First-principles data

| compound | space group | case | observed | method | result |
|---|---|---|---|---|---|
| Ti4MoWC4 | Pm | - | - | GGA-PBEsol | lowest Γ-point phonon frequency excluding acoustic modes (imaginary reported as negative) 131.8 cm^-1 |
| W3Mn | Fm-3m | - | - | SevenNet-l3i5 (machine-learned potential) | lowest Γ-point phonon frequency excluding acoustic modes (imaginary reported as negative) -42.71 cm^-1 |
| Ca2OTe | I-42d | - | - | GGA-PBEsol | lowest Γ-point phonon frequency excluding acoustic modes (imaginary reported as negative) 71.84 cm^-1 |
| Ga5SbAs4 | I-4m2 | - | - | PET-MAD-S 1.6 (machine-learned potential) | lowest Γ-point phonon frequency excluding acoustic modes (imaginary reported as negative) 56.06 cm^-1 |
| Ca2MoO4 | I4/mmm | - | - | PET-MAD-S 1.6 (machine-learned potential) | lowest Γ-point phonon frequency excluding acoustic modes (imaginary reported as negative) -44.16 cm^-1 |
| Rb2PdH6 | Fm-3m | uniaxial strain ∥ [110]: +0.8% | - | r²SCAN | lowest Γ-point phonon frequency excluding acoustic modes (imaginary reported as negative) 75.43 cm^-1; average high-frequency dielectric constant 2.654; direction-averaged n(0) 1.629 |
| Heusler TiFe2Sn | Fm-3m | +5.4% shear strain between [001] and [110] | - | r²SCAN | lowest Γ-point phonon frequency excluding acoustic modes (imaginary reported as negative) 227.9 cm^-1 |
| Cd2Be3S3Se2 | Imm2 | - | - | GGA-PBEsol | lowest Γ-point phonon frequency excluding acoustic modes (imaginary reported as negative) 43.12 cm^-1 |
| LiCuAl2Te4 | I-4 | - | - | GGA-PBEsol | lowest Γ-point phonon frequency excluding acoustic modes (imaginary reported as negative) 50.50 cm^-1; average high-frequency dielectric constant 8.146; direction-averaged n(0) 2.854; birefringence (n_e − n_o) 0.000 |
| LuMoO4Br | P-1 | - | - | HSE | lowest Γ-point phonon frequency excluding acoustic modes (imaginary reported as negative) 50.68 cm^-1 |
| Ag8CuNi | Cmmm | (001) in-plane biaxial strain of -3% | - | EAM (force field) | lowest Γ-point phonon frequency excluding acoustic modes (imaginary reported as negative) 64.42 cm^-1 |
| TaMo6 | R-3m | +1% biaxial strain in the (0001) plane | - | r²SCAN | lowest Γ-point phonon frequency excluding acoustic modes (imaginary reported as negative) 157.5 cm^-1 |
| V8Rh | I4/mmm | +2.4% uniaxial strain along [001] | - | r²SCAN | lowest Γ-point phonon frequency excluding acoustic modes (imaginary reported as negative) 142.1 cm^-1 |
| Ga2BiSbO8 | Immm | - | - | MACE-MPA-0 (machine-learned potential) | lowest Γ-point phonon frequency excluding acoustic modes (imaginary reported as negative) 78.47 cm^-1 |
| Cu6BSn2 | Fm-3m | - | - | GGA-PBEsol | lowest Γ-point phonon frequency excluding acoustic modes (imaginary reported as negative) 59.62 cm^-1 |
| CsIn2ClBr2 | I4/mmm | - | - | GGA-PBEsol | lowest Γ-point phonon frequency excluding acoustic modes (imaginary reported as negative) 12.45 cm^-1 |
| MgZn4S3Se2 | R3m | - | - | PET-OMAD-S (machine-learned potential) | lowest Γ-point phonon frequency excluding acoustic modes (imaginary reported as negative) 38.33 cm^-1; isotropic average of the lattice thermal conductivity tensor at room temperature 10.73 W m⁻¹ K⁻¹; κ_lat ⊥ c at room temperature 12.26 W m⁻¹ K⁻¹; direction-averaged lattice contribution to the thermal conductivity at room temperature with every element isotopically pure 11.34 W m⁻¹ K⁻¹ |
| In2GaAl3As6 | P-4m2 | - | - | r²SCAN | lowest Γ-point phonon frequency excluding acoustic modes (imaginary reported as negative) 47.71 cm^-1; isotropic average of the lattice thermal conductivity tensor at room temperature 21.41 W m⁻¹ K⁻¹; κ_lat ⊥ c at room temperature 25.36 W m⁻¹ K⁻¹; lattice contribution to the c-axis thermal conductivity at room temperature 13.51 W m⁻¹ K⁻¹; direction-averaged lattice contribution to the thermal conductivity at room temperature with every element isotopically pure 21.53 W m⁻¹ K⁻¹ |
| CdSiN2 | I-42d | (001) in-plane biaxial strain of +1.2% | - | PET-MAD-S 1.6+D3(BJ) (machine-learned potential) | lowest Γ-point phonon frequency excluding acoustic modes (imaginary reported as negative) 126.3 cm^-1 |
| Ge7Si | R3m | - | - | r²SCAN | lowest Γ-point phonon frequency excluding acoustic modes (imaginary reported as negative) 55.75 cm^-1 |
| CaWO4 | P2/c | (100) in-plane biaxial strain of +0.8% | unstrained CaWO4 (I41/a): refractive index = 1.94 (at 420 nm); unstrained CaWO4 (scheelite, I41/a): electronic permittivity = 3.75 (along c) | GGA-PBEsol | lowest Γ-point phonon frequency excluding acoustic modes (imaginary reported as negative) 75.43 cm^-1; average high-frequency dielectric constant 4.207; direction-averaged n(0) 2.051 |
| MoRh | P-6m2 | - | - | GGA-PBEsol | lowest Γ-point phonon frequency excluding acoustic modes (imaginary reported as negative) 162.2 cm^-1 |
| YScAg2Ge2 | P3m1 | - | - | SevenNet-l3i5 (machine-learned potential) | lowest Γ-point phonon frequency excluding acoustic modes (imaginary reported as negative) 73.53 cm^-1 |
| V2Co3Ni | Cmmm | at 5 GPa | - | PET-OMat-S (machine-learned potential) | lowest Γ-point phonon frequency excluding acoustic modes (imaginary reported as negative) 141.9 cm^-1 |